Crystal, Space group, System, observed, Method, Remark, Result
Sr₂OCN₂, "R3̄m, rhombohedral", oxygen self-interstitial (Oᵢ), -, r2SCAN with HSE06 band edges, further charges may be stable, zero-phonon transition energy for hole capture by the q = -1 defect 2.46 eV
Ga₅InBP₇, "R3m, rhombohedral", on the lattice of InGa5BAs7, -, DFT (r2SCAN), -, nearest-neighbor distance averaged over all atoms 2.379 Å; average first-shell bond length around the P site 2.439 Å
Al₈Cu₆Mg, "R3̄, rhombohedral", -, -, DFT (r2SCAN), -, C11 199 GPa; C12 71.9 GPa; C13 47.1 GPa; C33 264 GPa; C44 56.3 GPa; C14 -0.6 GPa
Mn₃Cd₃Se₄Te₂, "P3m1, trigonal", -, -, r2SCAN+rVV10, not the ground state, heat of formation -0.7 eV per atom
Sr2Zn2O2SeS, P3m1, F on S's site, -, r2SCAN with HSE06 band edges, further charges may be stable, (+/-) CTL above the VBM 2.21 eV; (+/-) CTL below the CBM 0.89 eV
Ti8ON3, C2/m, -, -, DFT (r2SCAN), -, electronic DOS at the Fermi energy 0.86 per eV per atom
Sr₂NBr, "R3m, rhombohedral", -, -, PET-OMat-S (machine-learned potential), -, heat of formation -1.4 eV per atom
CuLuRbSe₃, "Cmcm, orthorhombic", -, -, r2SCAN+rVV10, -, electronic DOS at the Fermi energy 0.72 per eV per atom
C₁₆H₁₅BrCl₃NO₂, "P1̄, triclinic", -, -, r2SCAN with spin–orbit coupling, -, energy separation of the spin-split valence bands 0.00 meV; VB spin-splitting coefficient α 0.00 eV Å; conduction-band spin splitting Δc 0.00 meV; spin-splitting parameter α of the conduction band 0.00 eV Å
AgTiZrHf, "P4mm, tetragonal", -, -, DFT (r2SCAN), -, volume 20 Å^3/atom
CsCl-type TlBr, -, -, zone-centre TO phonon 43 cm⁻¹ (infrared reflectivity oscillator fit), revPBE, "negative for an imaginary frequency, so the structure is unstable in this method; without LO-TO splitting", ω_max(Γ) -25 cm-1
PdNiSr₂Te₄, "C2/m, monoclinic", -, -, DFT (r2SCAN), -, ρ_calc 5.734 g/cm³; nearest-neighbor distance averaged over all atoms 2.764 Å; unit-cell edge length a 11.26 Å; b lattice parameter 7.588 Å; lattice constant c 5.770 Å; angle between the a and c axes of the conventional cell 91.23 °
Ce4O3Cl4, Pmm2, -, -, r2SCAN+U, -, volume 21 Å^3/atom
Pt₈LaCa₃, "P3m1, trigonal", -, -, DFT (r2SCAN), -, Ca 3d PDOS at EF (states/eV/Ca atom) 0.19; La 5d PDOS at EF (states/eV/La atom) 0.62; La 4f PDOS at EF (states/eV/La atom) 0.044; Pt 5d PDOS at EF (states/eV/Pt atom) 0.47
Bi3PoCl7, P3m1, -, -, r2SCAN+rVV10 shifted to the HSE06 gap, -, ordinary refractive index at 589 nm 2.52; refractive index for 589 nm light polarised parallel to the c-axis 2.45
Co₂YSiP, "I4mm, tetragonal", -, -, hybrid DFT (HSE06), -, heat of formation -0.9 eV per atom